Calculated properties

1. non-crystalline Zr₁₉.₄Hf₅Sc₄.₇Ta₄.₃O₆₆.₆: r2SCAN+rVV10 (remark: a learned potential made the glass) vibrational entropy at room temperature 2.29 k_B per atom, zero-point energy per atom 68.7 meV atom⁻¹
2. Ti2FeIn (space group P4/mmm): PBEsol+DMFT electronic specific heat coefficient C_el/T 15.888 mJ/(mol K²)
3. Pd₈SnSb₂ (space group C2/m, monoclinic): r2SCAN meta-GGA convex hull distance ΔE_hull 30 meV atom⁻¹, crystal binding energy relative to isolated atoms 4.18 eV atom⁻¹, Fermi-level density of states 0.37 per eV per atom, bare Sommerfeld coefficient 9.7 mJ/(mol K²), D_calc 10.91 g/cm³, formation energy E_f calculated with spin–orbit coupling (SOC) -0.432 eV atom⁻¹
4. Ta₇Cr (space group Cmmm, orthorhombic): PBEsol+DMFT electronic specific heat coefficient C_el/T 26.240 mJ/(mol K²)